DFT results

| Crystal | Space group | System | Functional | Remark | Result |
|---|---|---|---|---|---|
| LaSrSbTe | R3m | Mn at the La position, growth conditions most conducive to defect formation | r²SCAN+rVV10 with HSE06 band edges | further charges may be stable | formation energy with Fermi level at valence band top (charge +4) 1.99 eV; formation energy with Fermi level at valence band top (charge +1) 1.61 eV; formation energy with Fermi level at valence band top (charge 0) 1.66 eV; formation energy with Fermi level at valence band top (charge -1) 1.81 eV |
| Ti2Se3S | R-3m | - | r²SCAN | - | formation energy -1.33 eV per atom |
| BiHg4Se2Cl5 | P21/c | - | r²SCAN+rVV10 | - | energy above hull 0.0 meV/atom; cohesive energy 2.22 eV/atom; density 6.47 g/cm³; formation energy with spin-orbit coupling -0.728 eV/atom |
| KNdS2 | R-3m | Nd on K's site, in the growth that favours it most | r²SCAN+rVV10 with HSE06 band edges | further charges may be stable | formation energy with Fermi level at valence band top (charge +2) -4.54 eV; formation energy with Fermi level at valence band top (charge +1) -1.64 eV; formation energy with Fermi level at valence band top (charge 0) 1.43 eV |
| YHf3N4 | P63/mmc | - | PET-OMAD-S (machine-learned potential) | - | bulk modulus 229 GPa |
| SnGeSi4 | Imm2 | - | r²SCAN | - | lattice constant a 3.997 Å; lattice constant b 4.002 Å; lattice constant c 17.03 Å; density 3.702 g/cm³; mean distance to the nearest neighbour 2.425 Å; shortest distance from Si to its first shell of neighbours 2.386 Å |
| RuNa2TeO6 | R3 | - | r²SCAN | - | site moments (Ru) 1.17 μB |
| InPdTiZr | P4mm | - | rSCAN | - | density of states within about 0.2 eV of the Fermi level 0.925 states/eV per atom |